compound & space group & system & method & result \\
\hline
SnCdAg$_{2}$Te$_{4}$ & #82 & wavelength: 980, thickness: 1500, diameter: 30, bias: 3, gap: HSE06, bands: hse06 & a photodiode's simulation (drift-diffusion, with HSE06's gap and carriers and r2SCAN's spectrum) & photodiode 3 dB bandwidth 27.06 GHz; QE (λ = 980 nm) 100 %; product of 3 dB bandwidth and QE 27.04 GHz; saturation current density J$_{sat}$ 2631.4 A/cm² \\
SiSe$_{2}$ & #14 & - & a photodiode's simulation (drift-diffusion, with HSE06's gap and AMSET on r2SCAN's bands) & photodiode 3 dB bandwidth 2.65 GHz; product of 3 dB bandwidth and QE 2.63 GHz; saturation current density J$_{sat}$ 187.9 A/cm²; QE (λ = 355 nm) 99 % \\